Calculated properties

We ran DFT-PBE on AlBNP (P3m1) ((0001) in-plane biaxial strain of +2.4%) and found that its energy relative to the unstrained cell is 16.40 meV/atom and its mean in-plane stress, positive in tension is 9.094 GPa. We ran MEAM (force field) on L10 titanium aluminide (ε_[110] = +1%, uniaxial) and found that its energy relative to the unstrained cell is 0.525 meV/atom and its uniaxial stress, positive in tension is 1.020 GPa. When SnSi$_3$ (Fmm2) ((001) in-plane biaxial strain of -0.5%) is calculated with GFN1-xTB (tight binding), the energy relative to the unstrained cell is 0.465 meV/atom and the mean in-plane stress, positive in tension is -0.561 GPa. When wurtzite silicon carbide (+1% (10$\bar{1}$0) biaxial strain, out-of-plane dimension fixed) is calculated with DFT-PBEsol, the energy relative to the unstrained cell is 3.540 meV/atom and the mean in-plane stress, positive in tension is 5.581 GPa. We ran DFT-PBEsol on rhombohedral perovskite lanthanum aluminate (+1% (0001) biaxial strain, out-of-plane dimension fixed) and found that its energy relative to the unstrained cell is 3.136 meV/atom and its mean in-plane stress, positive in tension is 4.670 GPa. We ran SevenNet-l3i5 (machine-learned potential) on IrAl3 (P63/mmc) (-1.5% biaxial strain in the (0001) plane) and found that its energy relative to the unstrained cell is 7.042 meV/atom and its mean in-plane stress, positive in tension is -4.904 GPa. When rock-salt barium sulfide (Fm$\bar{3}$m) ((111) in-plane biaxial strain of -0.75%) is calculated with PET-OMat-S+D3(BJ) (machine-learned potential), the energy relative to the unstrained cell is 0.762 meV/atom and the mean in-plane stress, positive in tension is -0.509 GPa. We ran DFT (r2SCAN) on beta-lithium aluminide (uniaxial strain ∥ [111]: +3%, transverse dimensions constant) and found that its energy relative to the unstrained cell is 5.239 meV/atom and its uniaxial stress, positive in tension is 3.445 GPa. When GaBNAs (P$\bar{6}$m2) (+1% (0001) biaxial strain, out-of-plane dimension fixed) is calculated with DFT (LDA), the energy relative to the unstrained cell is 5.122 meV/atom and the mean in-plane stress, positive in tension is 5.313 GPa. When rock-salt lead sulfide ((111) in-plane biaxial strain of +1.5%) is calculated with PW91, the energy relative to the unstrained cell is 2.884 meV/atom and the mean in-plane stress, positive in tension is 1.166 GPa. We ran PET-OMat-S (machine-learned potential) on rock-salt CaSe (Fm-3m) (+2% biaxial strain in the (001) plane, other dimensions held) and found that its energy relative to the unstrained cell is 7.679 meV/atom and its mean in-plane stress, positive in tension is 2.204 GPa. When α-magnesium hydride ([001]–[100] shear strain: +2.25%) is calculated with PET-MAD-S 1.6 (machine-learned potential), the energy relative to the unstrained cell is 0.648 meV/atom and the shear stress is 0.910 GPa. When cubic diamond (carbon) ((001) in-plane biaxial strain of -0.8%) is calculated with AIREBO (force field), the energy relative to the unstrained cell is 2.777 meV/atom and the mean in-plane stress, positive in tension is -10.03 GPa. We ran PET-OMat-S (machine-learned potential) on w-BN (P63mc) (-3.6% biaxial strain in the (10-10) plane, other dimensions held) and found that its energy relative to the unstrained cell is 53.50 meV/atom and its mean in-plane stress, positive in tension is -43.26 GPa. We ran PBE+D3 on B2NP (Amm2) (-3% uniaxial strain along [100]) and found that its energy relative to the unstrained cell is 14.02 meV/atom and its uniaxial stress, positive in tension is -14.32 GPa. When Mg$_2$SnGeO$_6$ (R3) ((0001) in-plane biaxial strain of +0.5%) is calculated with MACE-MPA-0 (machine-learned potential), the energy relative to the unstrained cell is 0.626 meV/atom and the mean in-plane stress, positive in tension is 1.829 GPa. We ran rev-vdW-DF2 on CuAu-ordered GaAlAs$_2$ ((110) in-plane biaxial strain of +2.4%) and found that its energy relative to the unstrained cell is 8.244 meV/atom and its mean in-plane stress, positive in tension is 2.342 GPa. When tetragonal BaTiO3 (P4mm) (-1.2% uniaxial strain along [001]) is calculated with DFT-PBE, the energy relative to the unstrained cell is 0.439 meV/atom and the uniaxial stress, positive in tension is -0.698 GPa. When Hf$_3$Ti$_2$Ga$_3$ (P6$_3$/mcm) (+2.4% (0001) biaxial strain, out-of-plane dimension fixed) is calculated with DFT (LDA), the energy relative to the unstrained cell is 20.37 meV/atom and the mean in-plane stress, positive in tension is 7.736 GPa. When marcasite-type ruthenium diarsenide ((100) in-plane biaxial strain of -0.75%) is calculated with PET-OMat-S (machine-learned potential), the energy relative to the unstrained cell is 1.353 meV/atom and the mean in-plane stress, positive in tension is -1.619 GPa. We ran DFT (LDA) on InGaN$_2$ (R3m) (ε_[0001] = +3.6%, uniaxial) and found that its energy relative to the unstrained cell is 15.13 meV/atom and its uniaxial stress, positive in tension is 10.23 GPa. We ran PET-OMat-S (machine-learned potential) on B20 manganese monosilicide (P2$_1$3) ((001) in-plane biaxial strain of -2.25%) and found that its energy relative to the unstrained cell is 13.82 meV/atom and its mean in-plane stress, positive in tension is -8.869 GPa. We ran DFT-PBEsol on a 2D sheet of MoSTe (in-plane strain: +2%, biaxial) and found that its energy relative to the unstrained cell is 9.869 meV/atom and its mean in-plane stress, positive in tension is 2.556 N/m. We ran WC on zinc-blende boron phosphide (uniaxial strain ∥ [111]: +1.5%, transverse dimensions constant) and found that its energy relative to the unstrained cell is 3.265 meV/atom and its uniaxial stress, positive in tension is 5.844 GPa.